DFT results

Boltzmann equation in PET-MAD, on a structure that the potential relaxed and DFT didn't predicts that ZnBe4Te5 (I-4m2, No. 119) (temperature: 300) has a share of the lattice thermal conductivity that is tunnelling between modes at 300 K by the Boltzmann equation in a learned potential of 0.48 %, a share of the heat-carrying phonons' scattering that is by four-phonon collisions at 300 K by the Boltzmann equation in a learned potential of 9.2 %, a free path beyond which half of the heat is carried at 300 K by the Boltzmann equation in a learned potential of 135.4 nm, a lattice thermal conductivity along a at 300 K by the Boltzmann equation in a learned potential of 32.34 W/(m K), a lattice thermal conductivity along b at 300 K by the Boltzmann equation in a learned potential of 32.34 W/(m K) and a lattice thermal conductivity along c at 300 K by the Boltzmann equation in a learned potential of 18.04 W/(m K).